Simulation summary

We ran HSE06 on δ-vanadium nitride and found that its unit cell volume is 67.22 Å³ and its number of atoms in the cell is 8.